Simulation summary

DFT-r2SCAN predicts that Sb2AsTe (R-3m, rhombohedral) has a unit-cell volume (hexagonal axes, 12 atoms) of 332.5 Å³.
DFT-r2SCAN gives Sc3AlN4 (P4/mmm, tetragonal) a unit-cell volume of 85.76 Å³ and a number of formula units Z of 1.
DFT-PBEsol predicts that SrCaO2 (I4_1/amd, tetragonal) has a unit-cell volume of 244.9 Å³ and a number of formula units Z of 4.
r2SCANh gives Th2(CN2)N2 (P-3m1, trigonal) a unit-cell volume of 114.5 Å³, a number of formula units Z of 1 and a volume per atom of 16.35 Å³.
DFT-PBEsol predicts that Hf2Al (P6_3/mmc, hexagonal) has a unit-cell volume (Z = 2) of 115.8 Å³.
DFT-r2SCAN gives rock salt tantalum carbide a unit-cell volume of 89.24 Å³ and a number of atoms in the cell of 8.
r2SCAN+rVV10 gives CoPtGe4 (R-3m, rhombohedral) a unit-cell volume (hexagonal axes) of 290.8 Å³ and a number of atoms in the cell of 18.
DFT-PBEsol gives rock-salt YN (Fm-3m) a unit-cell volume of 114.4 Å³ and a number of atoms in the cell of 8.